Calculated properties

According to r²SCAN, TaMnIrGa (F-43m) has a shear modulus μ of 126 GPa, a Young's modulus of 324 GPa, a Poisson's ratio σ of 0.29, a density of 14.7 g/cm³, a modulus of hydrostatic compression of 255 GPa and an elastic anisotropy (universal index) of 0.09.
According to r2SCAN+rVV10, SeF (P1) has a mean Bader atomic volume of selenium of 26.1 Å3 and a mean Bader atomic volume of fluorine of 15.8 Å3.
At the r²SCAN level, Hf2CoCuGe2 (P3m1) shows a stiffness matrix element C11 of 285 GPa, a stiffness matrix element C12 of 120 GPa, a stiffness matrix element C13 of 91.3 GPa, a stiffness matrix element C33 of 233 GPa, a stiffness matrix element C44 of 104 GPa and a stiffness matrix element C14 of 5.0 GPa.
At the r²SCAN level, VCo2Ga (Pm-3m) (remark: doubtful: it includes the strain energy of another functional's geometry) shows a ΔE vs. Fm-3m order of 76.14 meV per atom.
At the r²SCAN level, Ag5F8 (C2/m) shows a compression modulus of 33 GPa.
At the HSE level, C16H15FN2O4 (P-1) shows a calculated E_gap of 4.17 eV.
According to r2SCAN+U, Na3UF8 (I4/mmm) has a ⟨q_Bader⟩(Na) of 0.92 e, a ⟨q_Bader⟩(U) of 3.20 e and a ⟨q_Bader⟩(F) of -0.74 e.
According to r2SCAN+rVV10, the (10-14) facet of ordered Hg0.5Cd0.5S (R3m) (a half layer of HgCd termination above 2 S, from the bulk band edges) has an E_vac − E_VBM of 5.67 eV.
According to r²SCAN, HfMoCo4 (F-43m) has a Co–Co nearest-neighbor distance of 2.40 Å, a distance between the nearest hafnium and cobalt atoms of 2.82 Å and a distance between the nearest molybdenum and cobalt atoms of 2.82 Å.
At the r²SCAN level, Al3NAs2 (I-4m2) (+3% biaxial strain in the (001) plane) shows a unit-cell parameter a of 3.837 Å, a c-axis lattice parameter of 14.77 Å, a density of 3.737 g/cm³, a mean NN distance of 2.238 Å, a minimum first-shell coordination distance d_min of As of 2.411 Å and a distance from As to its farthest first-shell neighbor of 2.417 Å.
According to GGA-PBEsol, U2BiSbTe2 (P-4m2) (1 + 1 superlattice) has a density of 10.74 g/cm³, a mean NN distance of 3.099 Å, a unit-cell parameter a of 4.298 Å, a c-axis lattice parameter of 8.886 Å, a mean interatomic distance between antimony and its 8 nearest neighbouring atoms of 3.165 Å and a mean interatomic distance between bismuth and its 8 nearest neighbouring atoms of 3.165 Å.
At the r2SCAN+U level, MnPd3O6 (Cmmm) shows a heat of formation of -0.97 eV/atom.
At the r2SCAN+U level, Ba4UPu3O12 (P-1) shows a spontaneous magnetization of 0.48 T.
At the mTASK level, the (100) facet of Ca2HfO4 (Pbam) (5.7 Å film) shows a surface electron affinity (EA) of 0.68 eV.
At the HSE level, Bi2O2S (Pnnm) shows an atomic volume of 17.8 A^3/atom.
According to r²SCAN, BaCaV2O7 (Pnma) (at 300 K) has a 50% thermal conductivity accumulation frequency at 100 nm grain size of 76 cm⁻¹ and a 90% thermal conductivity accumulation frequency at 100 nm grain size of 723 cm⁻¹.
At the r2SCAN with HSE06 band edges level, a Cl-for-F substitution in cotunnite-type BaF2 (site 4c at 0.47 0.25 0.83, in the growth that favours it most) shows a defect formation energy ΔH_D,q (q = +2, E_F = E_V) of -2.05 eV.
At the r²SCAN level, Y2Ni3Ge4 (Cmce) shows a spectral reflectance R(λ) at 450 nm of 46 %, a spectral reflectance R(λ) at 550 nm of 49 %, a spectral reflectance R(λ) at 633 nm of 56 % and a spectral reflectance R(λ) at 650 nm of 57 %.
According to GGA-PBEsol, akimotoite (MgSiO3) (R-3) (-4.5% uniaxial strain along [1-100]) has a hole eff. mass (directional harmonic avg.) of 1.395 mₑ, a strain energy E_s of 22.19 meV per atom and a uniaxial stress (tension positive) of -17.75 GPa.
According to r²SCAN, La4CoAu2 (C2/m) has an imaginary dielectric function ε_2 (interband only) at 0.5 eV of 88, an imaginary dielectric function ε_2 (interband only) at 0.75 eV of 55, an imaginary dielectric function ε_2 (interband only) at 1 eV of 37, an imaginary dielectric function ε_2 (interband only) at 1.25 eV of 28, an imaginary dielectric function ε_2 (interband only) at 1.5 eV of 22 and an imaginary dielectric function ε_2 (interband only) at 2 eV of 16.
At the HSE level, Cl on C's site next to a vacancy of C in 4H-SiC (P63mc) (remark: Cl_C–v_C(-1) has rearranged away from the named sites) shows a pair binding energy (positive = bound) for Fermi level at the conduction band minimum of 2.17 eV.
According to HSE, a complex of a Sc-for-Hf substitution and a Sn-for-Hf substitution in monoclinic HfO2 (remark: shallow levels aren't counted) has a highest stable charge state of 2 e and a lowest stable charge state q_min of -3 e.
At the r2SCAN+rVV10 level, Tl2SeBr6 (I4/m) shows a m*_DOS (electrons) of 1.2 mₑ, an effective density of states in the conduction band at 300 K of 3.2e+19 cm⁻³, a CB1–CB2 separation of 1.01 eV, a m_h* of 1.3 mₑ, a hole DOS mass m_dh of 4.8 mₑ and a 300 K effective density of valence-band states N_V of 2.7e+20 cm⁻³.
At the r2SCAN+rVV10 level, SrCaZnAs2 (Cmc2_1) shows a stiffness matrix element C44 of 28.7 GPa, a stiffness matrix element C55 of 41.2 GPa and a stiffness matrix element C66 of 49.1 GPa.